DFT results

Task: estimate the r2SCAN result for tetragonal Hf₄FeP (P4/mcc, #124).
Answer: calculated band gap 0.00 eV

Task: estimate the HSE06 result for a (10-10)-oriented surface of hexagonal Mn₂Ge (P6₃/mmc, #194) (7.1 Å slab).
Answer: calculated band gap 0.00 eV

Q: What does HSE06 give for a random alloy of B0.875Ga0.125N (P63/mmc) (remark: The cell didn't keep the structure that is given, since its atoms moved up to 1.2 Å from their sites, so its values are those of a distorted form)?
A: The calculated band gap is 5.19 eV.

Task: estimate the HSE12s result for tetragonal CaNiAgSi₂ (I-4m2, #119) (at the lattice parameters of CaNiCuSi₂).
Answer: calculated band gap 0.00 eV

Task: estimate the r2SCAN result for cubic La₄CuGa₁₂ (Im-3m, #229).
Answer: calculated band gap 0.00 eV

Q: What does HSE06 give for triclinic C₇H₈O₃ (P-1, #2)?
A: The calculated band gap is 4.16 eV.

Q: What does r2SCAN give for tetragonal Ba₂Pd₄ZnGe₃ (P-4m2, #115)?
A: The calculated band gap is 0.00 eV.

Task: estimate the HSE06 result for monoclinic C₁₂H₈CoN₄ (C2/c, #15).
Answer: calculated band gap 3.68 eV

Task: estimate the r2SCAN+rVV10 result for monoclinic SrRhSb (P2₁/c, #14).
Answer: calculated band gap 0.00 eV

Q: What does HSE06 give for klockmannite CuSe (P6₃/mmc, #194)?
A: The calculated band gap is 0.00 eV.

Q: What does r2SCAN+U give for triclinic Ni₃Mn₂W(PO₄)₆ (P1, #1)?
A: The calculated band gap is 0.12 eV.

Task: estimate the CAM-B3LYP result for rhombohedral CdZn₅Se₃S₃ (R3, #146) (1:1 superlattice) (remark: doubtful: differences from other cells or methods may come from unequal k-meshes, smearings or other settings).
Answer: calculated band gap 5.00 eV